Simulation summary

AgNbO(SeO3)2 (Cmcm) by HSE06+D3 => unit cell volume (Z = 4) 603.7 Å³
VOsB4 (Pmma) by DFT (PBE) => unit cell volume 105.7 Å³, number of atoms in the cell 12
HfTiAs (#139) by PET-OMAD-S (machine-learned potential) => unit cell volume (Z = 4) 202.2 Å³, volume per atom 16.85 Å³
Sc4GeSe3 (Cmmm) by PET-OMat-S (machine-learned potential) => unit cell volume 332.7 Å³, number of atoms in the cell 16, volume per atom 20.80 Å³
Al6AsP5 (#8) by DFT (PBEsol) => unit cell volume 500.5 Å³, number of formula units Z 2
Sr2FeAuP2 (#187) by hybrid DFT (HSE06) (remark: not the ground state; doubtful) => unit cell volume (6 atoms) 136.6 Å³
Ta2Nb2C3S2 (#164) by r2SCAN+rVV10 => unit cell volume (9 atoms) 122.6 Å³, volume per atom 13.62 Å³
HgCdS2 (#156) by DFT (PBE) => unit cell volume (4 atoms) 105.9 Å³
SrTl3 (#221) by DFT (PBEsol) => unit cell volume (Z = 1) 115.8 Å³
NiV2O6 (#10) by r2SCAN+U => unit cell volume 658.8 Å³, number of atoms in the cell 54
TiTaMo2Ge2 (#99) by DFT (PBEsol) => unit cell volume 94.75 Å³, number of atoms in the cell 6
RuC2O2Cl2 (#15) by DFT (r2SCAN) => unit cell volume (28 atoms) 544.9 Å³
K2ThSnS4 (#10) by DFT (PBEsol) => unit cell volume 218.0 Å³, number of formula units Z 1
MgCdS2 (#59) by DFT (r2SCAN) => unit cell volume (8 atoms) 152.3 Å³, volume per atom 19.04 Å³
ErZnGa (#186) by DFT (r2SCAN) => unit cell volume (6 atoms) 115.6 Å³, volume per atom 19.27 Å³
MgAg2Cu (#139) by EAM (force field) => unit cell volume 136.2 Å³, number of atoms in the cell 8
Ga7NP3Bi3 (R3m) by PET-OMat-S (machine-learned potential) => unit cell volume (hexagonal axes) 1029 Å³, number of atoms in the cell 42
NaLi2Y3S6 (#12) by DFT (r2SCAN) => unit cell volume (24 atoms) 509.6 Å³, volume per atom 21.23 Å³
CdO (R3m) by PET-OMat-S+D3(BJ) (machine-learned potential) => unit cell volume (hexagonal axes) 300.7 Å³, number of formula units Z 9
V5Mg (Cmmm) by hybrid DFT (HSE06) => unit cell volume 168.9 Å³, number of atoms in the cell 12, volume per atom 14.08 Å³
Ti2RhSi2 (#127) by optB88-vdW => unit cell volume (Z = 2) 147.4 Å³, volume per atom 14.74 Å³
RbAuNpTe3 (#63) by r2SCAN+rVV10 => unit cell volume 796.6 Å³, number of formula units Z 4, volume per atom 33.19 Å³
Mo2RhCo (Pmmm) by DFT (PBEsol) => unit cell volume 53.70 Å³, number of atoms in the cell 4, volume per atom 13.42 Å³
Ge2TiSiO8 (#47) by hybrid DFT (HSE06) => unit cell volume (Z = 1) 110.1 Å³, volume per atom 9.177 Å³